First-principles data

| compound | space group | case | method | Λ_median of heat-carrying phonons [nm] | median speed of heat-carrying phonons [km s⁻¹] | median phonon scattering time for heat-carrying modes [ps] |
|---|---|---|---|---|---|---|
| La2CuRhO6 | R-3 | at 300 K | r2SCAN | 7.6 | 2.6 | 3.2 |
| Cs2AgNbS4 | Fddd | absolute temperature 300 K | r2SCAN+rVV10 | 7.3 | 1.4 | 5.2 |
| MgPdPt2O6 | Cmmm | at 300 K | r2SCAN | 120 | 3.2 | 31 |
| K2PdS2 | Immm | absolute temperature 600 K | r2SCAN | 6.5 | 2.4 | 2.4 |